First-principles data

Cu2ZnGeSe2S2 [Fmm2] / DFT-r2SCAN (remark: signs depend on the cell's orientation) / piezoelectric constant e15: 0.05 C m⁻² / piezoelectric constant e24: 0.05 C m⁻² / piezoelectric constant e31: 0.10 C m⁻² / piezoelectric constant e32: 0.09 C m⁻² / piezoelectric constant e33: 0.13 C m⁻²
rhombohedral Al₁₀MgO₁₆ [R3m] / DFT-r2SCAN (remark: signs depend on the cell's orientation) / piezoelectric constant e15: 0.14 C m⁻² / piezoelectric constant e22: 0.22 C m⁻² / piezoelectric constant e31: 0.08 C m⁻² / piezoelectric constant e33: -0.19 C m⁻²
Ba2BiAlSe5 [Cmc21] / r2SCAN+rVV10 and r2SCAN (remark: signs depend on the cell's orientation) / piezoelectric constant e15: 0.26 C m⁻² / piezoelectric constant e24: 0.00 C m⁻² / piezoelectric constant e31: 0.06 C m⁻² / piezoelectric constant e32: 0.33 C m⁻² / piezoelectric constant e33: -0.12 C m⁻²
Pb2ZrTiO6 [P4mm] / DFT-r2SCAN (remark: signs depend on the cell's orientation) / piezoelectric constant e15: 6.64 C m⁻² / piezoelectric constant e31: 0.94 C m⁻² / piezoelectric constant e33: 3.21 C m⁻²
orthorhombic AlBiS₅Sr₂ [Cmc2₁] / DFT-r2SCAN (remark: signs depend on the cell's orientation) / piezoelectric constant e15: 0.42 C m⁻² / piezoelectric constant e24: -0.04 C m⁻² / piezoelectric constant e31: 0.11 C m⁻² / piezoelectric constant e32: 0.07 C m⁻² / piezoelectric constant e33: 0.07 C m⁻²
rhombohedral AlBiCdTe [R3m] / r2SCAN+rVV10 and r2SCAN (remark: signs depend on the cell's orientation) / piezoelectric constant e15: 0.04 C m⁻² / piezoelectric constant e22: 0.06 C m⁻² / piezoelectric constant e31: 0.05 C m⁻² / piezoelectric constant e33: 0.01 C m⁻²
CdZnTe2 [Cm] / r2SCAN+rVV10 and r2SCAN (remark: signs depend on the cell's orientation) / piezoelectric constant e11: 0.02 C m⁻² / piezoelectric constant e12: 0.05 C m⁻² / piezoelectric constant e13: 0.03 C m⁻² / piezoelectric constant e15: -0.04 C m⁻² / piezoelectric constant e24: 0.03 C m⁻² / piezoelectric constant e26: 0.04 C m⁻²
Ga5P3Te2S [Pmm2] / DFT-r2SCAN (remark: signs depend on the cell's orientation) / piezoelectric constant e15: 0.21 C m⁻² / piezoelectric constant e24: 0.20 C m⁻² / piezoelectric constant e31: 0.19 C m⁻² / piezoelectric constant e32: 0.03 C m⁻² / piezoelectric constant e33: 0.09 C m⁻²